DFT results

Within r²SCAN+rVV10 with HSE06 band edges, Sb_Ge in K4GeSe4 (P-43n) (6c site (0.25, 0.5, 0), most favorable growth conditions for this defect) is found to have a formation energy with the Fermi level at midgap of 0.87 eV. N_S in Zn5Te4S (Imm2) (Δμ at the growth limit of lowest defect ΔH_f) was studied in r²SCAN+rVV10 with HSE06 band edges, where its formation energy with the Fermi level at midgap equals 1.09 eV. Within r²SCAN with HSE06 band edges, F_S in Sc2S3 (P-1) (Wyckoff position 2i (0.35, 0.22, 0.38), at the chemical potential limit that most favours the defect) is found to have a formation energy with the Fermi level at midgap of 0.27 eV. Within r²SCAN with HSE06 band edges, Ba on Rb's site in Rb2SbB3O8 (P21/c) (site 4e at 0.21 0.1 0.42, in the growth that favours it most) is found to have a formation energy with the Fermi level at midgap of 0.26 eV. N_S in Cu2HgSiSe3S (Cm) (Δμ at the growth limit of lowest defect ΔH_f) was studied in r²SCAN with HSE06 band edges, where its formation energy with the Fermi level at midgap equals 2.80 eV. N_Se in In2GeSe (I-42d) (Δμ at the growth limit of lowest defect ΔH_f) was studied in r²SCAN+rVV10 with HSE06 band edges, where its formation energy with the Fermi level at midgap equals 2.18 eV. Be_B in BPS4 (I222) (Δμ at the growth limit of lowest defect ΔH_f) was studied in r²SCAN+rVV10 with HSE06 band edges (remark: further charges may be stable), where its formation energy with the Fermi level at midgap equals 0.31 eV. Within r²SCAN with HSE06 band edges, Na vacancy in KNa2O(OH) (I4mm) (in the growth that favours it most) (remark: further charges may be stable) is found to have a formation energy with the Fermi level at midgap of -0.06 eV. P_Cr in scheelite-type SrCrO4 (Δμ at the growth limit of lowest defect ΔH_f) was studied in r²SCAN with HSE06 band edges (remark: further charges may be stable), where its formation energy with the Fermi level at midgap equals 1.31 eV. Interstitial H in ZnGaAlO4 (Imma) (in the growth that favours it most) was studied in r²SCAN with HSE06 band edges, where its formation energy with the Fermi level at midgap equals 1.28 eV. Mg_Cu in AgCu2PS4 (Pmn2_1) (Δμ at the growth limit of lowest defect ΔH_f) was studied in r²SCAN with HSE06 band edges (remark: further charges may be stable), where its formation energy with the Fermi level at midgap equals 1.28 eV. Li_Mg in Mg2Mo3O8 (P6_3mc) (2b position, (x, y, z) = (1/3, 2/3, 0), growth chemical potentials giving the defect its lowest E_form) was studied in r²SCAN with HSE06 band edges (remark: further charges may be stable), where its formation energy with the Fermi level at midgap equals 0.48 eV. C on O's site in wurtzite BeO (P63mc) (in the growth that favours it most) was studied in r²SCAN with HSE06 band edges, where its formation energy with the Fermi level at midgap equals 4.82 eV. Within r²SCAN+rVV10 with HSE06 band edges, Vac_O in alpha-V2O5 (crystallographic site 4e at (0.25, 0.1, 0.49), synthesis conditions most favoring the defect) (remark: further charges may be stable) is found to have a formation energy with the Fermi level at midgap of -0.69 eV. V_Ba in BaMg(CO3)2 (R-3) (Δμ at the growth limit of lowest defect ΔH_f) was studied in r²SCAN with HSE06 band edges (remark: further charges may be stable), where its formation energy with the Fermi level at midgap equals -0.52 eV. Within r²SCAN+rVV10 with HSE06 band edges, V_Se in SrAu2SnSe4 (I222) (Δμ at the growth limit of lowest defect ΔH_f) (remark: further charges may be stable) is found to have a formation energy with the Fermi level at midgap of 1.12 eV. Ga_Ge in Sc2GeTe4 (C2/m) (Δμ at the growth limit of lowest defect ΔH_f) was studied in r²SCAN+rVV10 with HSE06 band edges, where its formation energy with the Fermi level at midgap equals 0.62 eV. Within r²SCAN with HSE06 band edges, Cu_Ag in AgCuIn2S4 (I-42m) (Δμ at the growth limit of lowest defect ΔH_f) is found to have a formation energy with the Fermi level at midgap of 0.03 eV. Within r²SCAN with HSE06 band edges, As_i in Ba3As2P4O16 (C2/c) (Δμ at the growth limit of lowest defect ΔH_f) (remark: further charges may be stable) is found to have a formation energy with the Fermi level at midgap of 3.31 eV. H_i in Mg2HgSe3 (Cc) (Δμ at the growth limit of lowest defect ΔH_f) was studied in r²SCAN+rVV10 with HSE06 band edges, where its formation energy with the Fermi level at midgap equals 1.23 eV. V_Sb in FeSbSe (P2_1/c) (Δμ at the growth limit of lowest defect ΔH_f) was studied in r²SCAN with HSE06 band edges (remark: further charges may be stable), where its formation energy with the Fermi level at midgap equals 1.65 eV. H_i in palmierite (K2Pb(SO4)2) (Δμ at the growth limit of lowest defect ΔH_f) was studied in r²SCAN with HSE06 band edges, where its formation energy with the Fermi level at midgap equals 1.38 eV. Within r²SCAN with HSE06 band edges, C on Ga's site in RuGa2 (Fddd) (in the growth that favours it most) (remark: further charges may be stable) is found to have a formation energy with the Fermi level at midgap of 3.47 eV. Within r²SCAN+rVV10 with HSE06 band edges, Te_Sb in AgIn2SbTe2 (Cmc2_1) (Δμ at the growth limit of lowest defect ΔH_f) (remark: further charges may be stable) is found to have a formation energy with the Fermi level at midgap of -0.05 eV.